Crystal  Method  Share of the leading facets [%]  Mean work function [eV]  Mean surface stress [N/m]
TiRu (B2) at ruthenium richness 0  VASP (PBEsol)  78.3  3.55  2.63